Calculated properties

* RbPmF4 (Pnma): r2SCAN shifted to the HSE06 gap refractive index at long wavelengths 1.53, electronic permittivity 2.34, refractive index at 589 nm 1.54, birefringence at long wavelengths 0.009, birefringence at 589 nm 0.009, Abbe number 95
* Ga2Se3 (gallium(III) selenide) (Pnma), constrained to the Sb2Se3 lattice: r2SCAN+rVV10 mean distance to the nearest neighbour 2.372 Å, mean distance from the Ga site to its first shell of neighbours 2.522 Å
* galena (lead sulfide), Pb_i: r2SCAN+rVV10 with HSE06 band edges (remark: further charges may be stable) transition level above valence band (+2/0) 0.74 eV, transition level below conduction band (+2/0) 0.06 eV
* P6/mmm TaB2(10-11) on F-43m InP(110): r2SCAN+rVV10 shortest distance across 1.91 Å, interface dipole -0.190 eV
* BiZrTi (I4/mmm): WC density of states within about 0.2 eV of the Fermi level 1.133 states/eV per atom
* CdCaSi2P4 (I-4): r2SCANh formation energy -0.49 eV/atom
* 2H-molybdenum disulfide (P63/mmc): r2SCAN+rVV10 exfoliation energy 22.8 meV/Å², exfoliation energy without the dispersion term 3.58 meV/Å²
* Co6Mn5Ge (Immm): r²SCAN shear modulus 121 GPa, Young's modulus 305 GPa